Calculated properties

Crystal; Space group; Method; Calculated onset above band gap [eV]; Onset of direct absorption at 10 per μm [eV]; Direct absorption at 589 nm [per μm]; Efficiency of an ideal solar cell 0.5 μm thick by direct absorption [%]
LiNiSnO4 (lithium nickel tin oxide); Imma; r2SCAN+U shifted to the HSE06 gap; 0.33; 2.45; 0.00; 12.3